Computed values

[r2SCAN] Y2PdGe3 (P6/mmm): energy above hull = 7 meV/atom, cohesive energy = 4.88 eV/atom, states at Fermi level = 0.33 per eV per atom, unenhanced Sommerfeld coefficient = 4.62 mJ/(mol K²), density = 6.74 g/cm³
[PBEsol+DMFT] Cr2B3 (Cmcm, orthorhombic), shear strain of +2.4% between the [100] and [001] directions: electronic heat capacity coefficient γ = 11.035 mJ/(mol K²)
[r2SCAN+rVV10] BaGaSb (P3m1, trigonal): isochoric heat capacity (50 K) = 38.4 J/(mol K), isochoric heat capacity (100 K) = 60.9 J/(mol K), isochoric heat capacity (200 K) = 70.8 J/(mol K), isochoric heat capacity (298 K) = 72.9 J/(mol K), isochoric heat capacity (600 K) = 74.4 J/(mol K), isochoric heat capacity (1000 K) = 74.7 J/(mol K)
[PBEsol+DMFT] CoPd5 (P-62m, hexagonal), +2.25% biaxial strain parallel to (10-10): electronic heat capacity coefficient γ = 92.22 mJ/(mol K²)
[PET-OMAD-S (machine-learned potential)] WMoPt2 (P4/mmm): lowest optical phonon at the zone centre (negative if imaginary) = 89.53 cm⁻¹, mean linear thermal expansion coefficient at 300 K = 7.333 10⁻⁶/K, thermal expansion coefficient across the c axis at 300 K = 11.43 10⁻⁶/K, thermal expansion coefficient along the c axis at 300 K = -0.860 10⁻⁶/K, mean Grüneisen parameter at 300 K = 2.433, heat capacity at constant pressure at 300 K = 97.40 J/(mol K)
[r2SCAN] TiTa2Nb (F-43m): energy above hull = 59 meV/atom, cohesive energy = 6.70 eV/atom, states at Fermi level = 1.41 per eV per atom, unenhanced Sommerfeld coefficient = 13.28 mJ/(mol K²), density = 11.68 g/cm³, formation energy with spin-orbit coupling = 0.051 eV/atom
[PBEsol+DMFT] Nb2Si (I4/mcm): electronic heat capacity coefficient γ = 4.872 mJ/(mol K²)
[PBEsol] TiPdPb (F-43m, cubic): lowest optical phonon at the zone centre (negative if imaginary) = 165.2 cm⁻¹, mean linear thermal expansion coefficient at 300 K = 9.161 10⁻⁶/K, mean Grüneisen parameter at 300 K = 1.702, heat capacity at constant pressure at 300 K = 72.21 J/(mol K), entropy at 298.15 K = 108.81 J/(mol K), birefringence (extraordinary less ordinary index) = 0.000
[r2SCAN] Th2CuAuAl6 (P4mm): energy above hull = 2 meV/atom, cohesive energy = 4.62 eV/atom, states at Fermi level = 0.40 per eV per atom, unenhanced Sommerfeld coefficient = 9.5 mJ/(mol K²), density = 7.55 g/cm³, formation energy with spin-orbit coupling = -0.558 eV/atom
[r2SCAN, quasi-harmonic to first order, at constant pressure, with the electrons' part, if any] Sc3GaC (Pm-3m, cubic): heat capacity at constant pressure at 300 K by r2SCAN = 108.5 J/(mol K)
[PBEsol] GaAlN2 (P3m1, trigonal): entropy at 298.15 K = 53.96 J/(mol K)
[PBEsol+DMFT] NbCoNiAl (F-43m), +2% uniaxial strain along [111]: electronic heat capacity coefficient γ = 18.008 mJ/(mol K²)